DFT results

formula & symmetry & method & result \\
\hline
CoNiPt & Imm2 & r2SCAN & nearest neighbours (Co–Ni) 2.55 Å; nearest neighbours (Ni–Pt) 2.57 Å \\
BaAgInTe$_{3}$ & #11 & r²SCAN+rVV10 & nearest neighbours (In–Te) 2.75 Å; nearest neighbours (Ag–Te) 2.84 Å; nearest neighbours (Ba–Te) 3.41 Å \\
Pm2TbYN4 & P2/m & r2SCAN & nearest neighbours (Tb–N) 2.48 Å; nearest neighbours (Y–N) 2.48 Å; nearest neighbours (Pm–N) 2.53 Å \\
Li$_{7}$Mn$_{5}$O$_{12}$ & #2 & r²SCAN+U & nearest neighbours (Mn–O) 1.91 Å; nearest neighbours (Li–O) 2.00 Å \\